DFT results

r2SCAN predicts that CaAg2In5 in Immm has a modulus of rigidity (G) of 18.7 GPa, an E-modulus of 50.2 GPa, a Poisson's coefficient ν of 0.34, a density of 7.05 g/cm^3, a bulk modulus B of 52.6 GPa and a universal anisotropy factor AU of 0.29. r2SCAN predicts that V4NiGeC2 in No. 187 has a modulus of rigidity (G) of 102 GPa, an E-modulus of 263 GPa, a Poisson's coefficient ν of 0.29, a density of 6.62 g/cm^3, a bulk modulus B of 214 GPa and a universal anisotropy factor AU of 0.06. r2SCAN predicts that double perovskite LiLa2IrO6 has a modulus of rigidity (G) of 51.3 GPa, an E-modulus of 133 GPa, a Poisson's coefficient ν of 0.29, a density of 7.72 g/cm^3, a bulk modulus B of 102 GPa and a universal anisotropy factor AU of 0.88. r2SCAN gives CuAlSnS4 in No. 74 a modulus of rigidity (G) of 44.6 GPa, an E-modulus of 114 GPa, a Poisson's coefficient ν of 0.28, a density of 4.22 g/cm^3, a bulk modulus B of 87.3 GPa and a universal anisotropy factor AU of 0.80. Measurements on CuAlSnS4 (α, cubic) find a density of 4.08 g/cm³ (direct density measurement). r2SCAN gives CoRh5S8 in No. 216 a modulus of rigidity (G) of 49.8 GPa, an E-modulus of 130 GPa, a Poisson's coefficient ν of 0.30, a density of 5.80 g/cm^3, a bulk modulus B of 110 GPa and a universal anisotropy factor AU of 0.01. r2SCAN predicts that SrCu9Au4 in No. 140 has a modulus of rigidity (G) of 31 GPa and an E-modulus of 85 GPa. r2SCAN predicts that LuMo6Se8 in R-3 has a modulus of rigidity (G) of 37.4 GPa, an E-modulus of 97.5 GPa, a Poisson's coefficient ν of 0.30, a density of 7.52 g/cm^3, a bulk modulus B of 77.7 GPa and a universal anisotropy factor AU of 1.6. r2SCAN+rVV10 gives CsAgHg2Si2Te6 in No. 2 a modulus of rigidity (G) of 7 GPa and an E-modulus of 18 GPa.